- rhombohedral Li2Zr3N4 (#166), spin-orbit: if heavy: isotropic Eliashberg theory in r²SCAN isotropic Migdal–Eliashberg critical temperature 17.3 K
- cubic MgAl3 (#221): isotropic Eliashberg theory in PBEsol isotropic Migdal–Eliashberg critical temperature 0.4 K